Computed values

crystal; space group; system; functional; remark; result
GdTe3; -; I substituting for Te (6-fold site) in a sheet, 1 in 24; HSE06 hybrid DFT; doubtful; spin polarisation in the vicinity of the Fermi level 2.60 %
CoCuAg8; Cmmm; on the lattice of CoCuPt8; r2SCAN meta-GGA; -; "spin polarisation in the vicinity of the Fermi level -6.90 %; highest spin magnetic moment among all atomic sites 1.929 Bohr magnetons"
ordered Cs0.5Rb1.5MnSb2; #38; -; r2SCAN meta-GGA; -; "spin polarisation in the vicinity of the Fermi level 73.14 %; highest spin magnetic moment among all atomic sites 3.856 Bohr magnetons"
IrAg2BaF8; #10; -; DFT-LDA; doubtful: the smearing may have much effect on the result; "spin polarisation in the vicinity of the Fermi level -5.81 %; highest spin magnetic moment among all atomic sites 0.147 Bohr magnetons"
CuFr2F6; #225; neutral O interstitial, supercell of 36 atoms; HSE06 hybrid DFT; -; "spin polarisation in the vicinity of the Fermi level 100 %; total spin moment ms of the cell 2 Bohr magnetons; highest spin magnetic moment among all atomic sites 2.373 Bohr magnetons"
2H-VSe2; P63/mmc; -; rVV10; -; "spin polarisation in the vicinity of the Fermi level -46.45 %; highest spin magnetic moment among all atomic sites 0.937 Bohr magnetons"
Cu2PdCoN; #123; (001) in-plane biaxial strain of -1.5%; r2SCAN meta-GGA; -; "spin polarisation in the vicinity of the Fermi level -59.76 %; highest spin magnetic moment among all atomic sites 1.717 Bohr magnetons; average of the two in-plane principal stresses (tension taken as positive) -3.340 GPa"